crystal, functional, remark, result
non-crystalline Ge0.59Ta0.31Zr0.05Te0.05O2.15, r2SCAN+rVV10, a learned potential made the glass, mean Born effective charge (BEC) on germanium atoms 3.68 e; mean Born effective charge (BEC) on oxygen atoms -2.03 e; mean Born effective charge (BEC) on tantalum atoms 5.68 e; mean Born effective charge (BEC) on tellurium atoms 3.91 e; mean Born effective charge (BEC) on zirconium atoms 5.11 e
non-crystalline Ta0.77Ti0.16Nb0.07O2.42, r2SCAN+rVV10, a learned potential made the glass, mean Born effective charge (BEC) on niobium atoms 6.05 e; mean Born effective charge (BEC) on oxygen atoms -2.56 e; mean Born effective charge (BEC) on tantalum atoms 6.43 e; mean Born effective charge (BEC) on titanium atoms 5.22 e
amorphous Hf58Zr23La19 oxide, r2SCAN+rVV10, a learned potential made the glass, mean Born effective charge (BEC) on hafnium atoms 4.92 e; mean Born effective charge (BEC) on lanthanum atoms 4.29 e; mean Born effective charge (BEC) on oxygen atoms -2.53 e; mean Born effective charge (BEC) on zirconium atoms 4.99 e
non-crystalline Si0.83Al0.17O1.92, r2SCAN+rVV10, a learned potential made the glass, mean Born effective charge (BEC) on aluminum atoms 2.62 e; mean Born effective charge (BEC) on oxygen atoms -1.61 e; mean Born effective charge (BEC) on silicon atoms 3.18 e
non-crystalline S0.53Sb0.22Se0.13Ge0.12, r2SCAN+rVV10, a learned potential made the glass, mean Born effective charge (BEC) on germanium atoms 2.65 e; mean Born effective charge (BEC) on sulfur atoms -1.56 e; mean Born effective charge (BEC) on antimony atoms 2.97 e; mean Born effective charge (BEC) on selenium atoms -1.20 e
non-crystalline Al0.44Ta0.39Hf0.17O1.97, r2SCAN+rVV10, a learned potential made the glass, mean Born effective charge (BEC) on aluminum atoms 3.09 e; mean Born effective charge (BEC) on hafnium atoms 4.85 e; mean Born effective charge (BEC) on oxygen atoms -2.20 e; mean Born effective charge (BEC) on tantalum atoms 5.53 e
non-crystalline Nb0.35Ti0.35Ta0.3O2.33, r2SCAN+rVV10, a learned potential made the glass, mean Born effective charge (BEC) on niobium atoms 6.34 e; mean Born effective charge (BEC) on oxygen atoms -2.58 e; mean Born effective charge (BEC) on tantalum atoms 6.52 e; mean Born effective charge (BEC) on titanium atoms 5.30 e
"non-crystalline boron-carbon-nitrogen-hydrogen (60 at.% B, 17 at.% C, 15 at.% N and 8 at.% H, 2.468 g/cc)", r2SCAN+rVV10, a learned potential made the glass, mean Born effective charge (BEC) on boron atoms 1.11 e; mean Born effective charge (BEC) on carbon atoms -1.77 e; mean Born effective charge (BEC) on hydrogen atoms -0.07 e; mean Born effective charge (BEC) on nitrogen atoms -2.37 e